{"formula": "AgIn3Sb2Te2", "sg": "P-4m2", "case": "+2% biaxial strain in the (001) plane", "xc": "HSE06", "calculated smallest direct gap [eV]": 0.299}
{"formula": "cubic BaSrCaMoO₆", "sg": "F-43m", "xc": "DD-r2SCANH", "calculated smallest direct gap [eV]": 4.252}
{"formula": "orthorhombic tin disulfide", "sg": "Pnnm", "xc": "HSE06", "calculated smallest direct gap [eV]": 1.084, "lab value": "SnS2 (CdI2 type, P-3m1): smallest direct gap = 2.88 eV (single crystal, forbidden direct transitions, optical absorption)"}
{"formula": "hexagonal ScB₂N₃", "sg": "P6₃/m", "case": "lattice fixed to that of AlB₂N₃", "xc": "LDA", "calculated smallest direct gap [eV]": 1.731}
{"formula": "tetragonal Rb₂TeCl₄Br₂", "sg": "I4/mmm", "xc": "DD-RSH-CAM", "calculated smallest direct gap [eV]": 4.486}
{"formula": "cubic Cs₂SiH₆", "sg": "Fm-3m", "case": "uniaxially strained by +1% along [001]", "xc": "M08-SO", "calculated smallest direct gap [eV]": 5.474}
{"formula": "trigonal GaAl₂P₂As", "sg": "P3m1", "case": "at 1 gigapascals", "xc": "HSE06", "calculated smallest direct gap [eV]": 2.596}
{"formula": "In2GaBNP3", "sg": "P1", "case": "-2% biaxial strain in the (010) plane", "xc": "evGW@r2SCAN", "calculated smallest direct gap [eV]": 0.629}
{"formula": "rhombohedral ordered Hg₀.₄Zn₀.₆S₀.₄Te₀.₆", "sg": "R3m", "xc": "PBE0+SOC", "calculated smallest direct gap [eV]": 0.447}
{"formula": "monoclinic NaP₃O₈", "sg": "C2/m", "case": "uniaxially strained by -3% along [001]", "xc": "MN15-L", "calculated smallest direct gap [eV]": 5.875}
{"formula": "monoclinic C₄H₁₀N₄O₂", "sg": "P2₁/c", "xc": "SCAN0", "calculated smallest direct gap [eV]": 6.811}
{"formula": "tetragonal Rb₂MgH₄", "sg": "I4/mmm", "xc": "GW (G₀W₀@r2SCAN)", "calculated smallest direct gap [eV]": 6.026}